First-principles data

1. Li2C2O4 in P21/c: r²SCAN+rVV10 V/N 9.1 Å³ per atom
2. HgB2O3F2 in C2: r²SCAN+rVV10 V/N 10.6 Å³ per atom